Computed values

Within DFT-PBEsol, TaCuSi in No. 194 (lattice fixed to that of HfCuSi) is found to have a near-Fermi-level density of states (DOS, window half-width ≈ 0.2 eV) of 0.412 states/eV per atom, a polycrystalline shear modulus in the Voigt-Reuss-Hill approximation of 60.76 GPa, a modulus of elasticity (Hill average) of 159.4 GPa, a second-order elastic constant C11 of 234.4 GPa, a second-order elastic constant C12 of 91.16 GPa and a second-order elastic constant C13 of 122.5 GPa.
MgSc2S3 in No. 164 was studied in DFT-r2SCAN, where its formation enthalpy equals -1.95 eV/atom.
Within DFT-r2SCAN, RaPtCm2O5 in No. 127 is found to have an effective mass of electrons of 6.50 m0.
Within DFT-r2SCAN, Ba2Pd4InSn3 in No. 115 is found to have a real relative permittivity (n² − k²) at 633 nm of -11 and an absorptive part ε_2 of the complex permittivity for 633 nm light of 11.
Within LC-ωPBE, PbCd2SeTe2 in No. 156 (at a pressure of 0.5 GPa) is found to have a theoretical minimum direct band gap of 5.471 eV.
Within MS-B86bl, the (010) face of Hg2Zn3Se4Te in No. 160 (4.2 Å thick layer) is found to have a surface ionisation energy of 5.46 eV.
Within DFT-r2SCAN, Sr2HoNbO6 in P21/c is found to have a modulus of elasticity in shear of 80.3 GPa, a Young's modulus (Y) of 205 GPa, a Poisson's ratio of 0.27, a ρ of 6.28 g cm⁻³, a bulk modulus under hydrostatic loading of 151 GPa and an A^U of 0.11.
Within DFT-r2SCAN, W3Al4 in No. 139 is found to have a DOS at E_F of 0.57 per eV per atom.
Pd2ZrIn in Fm-3m was studied in DFT-PBE, where its atomic volume equals 18.2 Å^3/atom.
Al on Sn's site in K4SnO4 in P-1 was studied in r2SCAN with HSE06 band edges, where its ZPL of the conduction-band-to-defect transition (initial charge state 0) equals 1.36 eV, its relaxation energy E_rel (electron capture, initial charge 0) equals 1.02 eV, its average vibrational quantum for electron capture by a centre of charge 0 equals 53 meV, its lower-bound Huang-Rhys factor for capture of an electron by the defect with charge 0 equals 19.5 and its classical electron capture barrier for charge state 0 equals 0.03 eV.
BaSr5S6 in No. 12 was studied in r2SCAN+rVV10, where its average net Bader charge per Ba atom equals 1.44 e, its average net Bader charge per Sr atom equals 1.53 e and its average net Bader charge per S atom equals -1.51 e.
Within DFT-PBEsol, Hf4CO in No. 109 (remark: without LO-TO splitting) is found to have a maximum zone-center phonon frequency (no LO-TO splitting) of 638 cm⁻¹.